Calculated properties

| Crystal | Symmetry | Method | Result |
|---|---|---|---|
| Se4 Ti1 Zr1 | #115 | DFT (PBE) | volume of the conventional unit cell 137.7 Å³; number of atoms in the cell 6; volume per atom 22.95 Å³ |
| Bi1 Rh4 Te7 | #146 | DFT (r2SCAN) | volume of the conventional unit cell (hexagonal axes, 36 atoms) 829.4 Å³; volume per atom 23.04 Å³ |
| Al2 P1 Sb1 | #160 | DFT (PBE) | volume of the conventional unit cell (hexagonal axes, 12 atoms) 302.7 Å³ |
| Hf2Ag | I4/mmm | DFT (PBE) | volume of the conventional unit cell 124.9 Å³; number of formula units Z 2; volume per atom 20.82 Å³ |
| Br4 I8 Sc2 Sn3 | #3 | r²SCAN+rVV10 | volume of the conventional unit cell 655.3 Å³; number of formula units Z 1 |
| ferrous niobate | #136 | r²SCAN+U | volume of the conventional unit cell (Z = 2) 209.2 Å³ |
| Ge1 Ir2 Pt2 Si3 | #6 | DFT (PBE) | volume of the conventional unit cell 122.4 Å³; number of formula units Z 1 |
| As1 Co3 Gd2 | #166 | DFT (r2SCAN) | volume of the conventional unit cell (hexagonal axes) 313.4 Å³; number of formula units Z 3 |
| Ca4Co4GeSi2 | Cmcm | DFT (PBE) | volume of the conventional unit cell 843.0 Å³; number of formula units Z 4 |
| O4 Si1 Sn1 | #65 | MACE-MPA-0 (machine-learned potential) | volume of the conventional unit cell (12 atoms) 122.6 Å³ |
| Dy6 Lu1 O36 Pr17 | #1 | DFT (r2SCAN) | volume of the conventional unit cell (60 atoms) 1012 Å³ |
| SnPbGe2CSi3 | Pm | DFT (PBEsol) | volume of the conventional unit cell (Z = 1) 173.1 Å³ |
| Ir3 Nb1 Zn2 | #164 | DFT (r2SCAN) | volume of the conventional unit cell (Z = 4) 352.1 Å³; volume per atom 14.67 Å³ |
| B15 H2 Sr1 Y2 | #139 | DFT (r2SCAN) | volume of the conventional unit cell 804.0 Å³; number of atoms in the cell 80 |
| Hf1 Ir2 La1 | #123 | DFT-LDA | volume of the conventional unit cell 75.80 Å³; number of atoms in the cell 4; volume per atom 18.95 Å³ |
| cubic ReO3 | Pm-3m | MACE-MPA-0 (machine-learned potential) | volume of the conventional unit cell 54.47 Å³; number of atoms in the cell 4 |